monoclinic Ti3PtSi4 (titanium platinum silicide) (No. 6); DFT-PBE; conventional cell volume 120.4 Å³; number of formula units Z 1
tetragonal Pd-Au-In compound PdAu2In (No. 119); r2SCAN-L; conventional cell volume 143.5 Å³; number of atoms in the cell 8; volume per atom 17.94 Å³
CrWCN (P3m1); SevenNet-l3i5 (machine-learned potential); conventional cell volume 38.06 Å³; number of atoms in the cell 4; volume per atom 9.516 Å³
NiVO3 (P-1); r2SCAN+U; conventional cell volume (10 atoms) 98.30 Å³; volume per atom 9.830 Å³
zinc-blende gallium antimonide; DFT-PBEsol; conventional cell volume (8 atoms) 228.4 Å³
monoclinic Ni-In-Bi compound Ni3In2Bi2 (No. 12); DFT-PBEsol; conventional cell volume (Z = 2) 263.3 Å³
monoclinic Al5AsN2PSb (No. 8); DFT-PBEsol; conventional cell volume 328.3 Å³; number of atoms in the cell 20
w-aluminum nitride; r2SCAN, at 300 K with vibrations; conventional cell volume 42.00 Å³; number of atoms in the cell 4; volume per atom 10.50 Å³